1. tungsten molybdenum nitride (WMo5N3) (P3m1, #156), neutral N monovacancy (site 3 of 3), 36-atom cell, from the pure elements: HSE06 (remark: doubtful: it includes the strain energy of another functional's geometry) formation energy 1.40 eV
2. BiSb5Te9 (P3m1), neutral Bi-on-Sb antisite (site 1 of 5), 45-atom cell, from the pure elements: r2SCAN+D3(BJ) formation energy -0.33 eV
3. zirconium gold carbide (Zr3AuC) (Cmcm, #63), neutral H interstitial defect, 30-atom cell, from the pure elements: r2SCAN+SOC (remark: doubtful: it includes the strain energy of another functional's geometry) formation energy -0.88 eV
4. strontium arsenide (SrAs3) (C2/m, #12), neutral Sr monovacancy, Sr-rich: r2SCAN+rVV10 formation energy 3.89 eV
5. InAl5As6 (R3), neutral As vacancy (site 3 of 4), 24-atom cell, from the pure elements: HSE06 (remark: doubtful: it includes the strain energy of another functional's geometry) formation energy 4.81 eV
6. intermetallic ZrIr (P2_1/m, #11), neutral Ir-on-Zr antisite defect (14-fold site), 32-atom cell, Ir-rich: PET-OMAD-S (machine-learned potential) formation energy 0.50 eV
7. magnesium cadmium oxide (Mg2CdO3) (Cc, #9), neutral O monovacancy (site 1 of 3), 36-atom cell, from the pure elements: LDA (remark: doubtful: it includes the strain energy of another functional's geometry) formation energy 4.25 eV
8. CsPd2Bi2 (C2/m), neutral Pd vacancy, Pd-rich: r2SCAN+rVV10 formation energy 0.70 eV
9. Y2CuS2O14Te2 (P-1, #2), neutral O monovacancy, site 2i at 0.14 0.74 0.94, O-rich: r2SCAN formation energy 2.63 eV
10. Tm2O2S (P-3m1, #164), neutral Tm monovacancy, Tm-rich: r2SCAN formation energy 12.36 eV
11. calcium gold nitride (Ca2AuN) (Cmcm, #63), neutral N monovacancy, N-rich: r2SCAN+rVV10 formation energy 1.48 eV
12. Sr2Rh3Zn (R-3m), neutral Zn vacancy, 24-atom cell, from the pure elements: r2SCAN formation energy 2.27 eV
13. Hf2Se3Te (P2/m), neutral O interstitial, 24-atom cell, from the pure elements: r2SCAN+D3(BJ)-ATM formation energy -2.12 eV
14. Hf3Zr4TiN8 (Cm), neutral Zr vacancy (site 3 of 4), 48-atom cell, from the pure elements: TM (remark: doubtful: it includes the strain energy of another functional's geometry) formation energy 3.19 eV
15. Si6GeSn5 (Cm, #8), neutral Ge-on-Sn antisite defect (site 3 of 5), 36-atom cell, from the pure elements: r2SCAN+SOC (remark: doubtful: it includes the strain energy of another functional's geometry) formation energy -0.20 eV
16. intermetallic Mn2FePt2Ni7 (Cmmm, #65), neutral Ni monovacancy (next to 4 Mn, 4 Ni and 4 Pt), 24-atom cell, from the pure elements: PET-OMat-S (machine-learned potential) formation energy 1.58 eV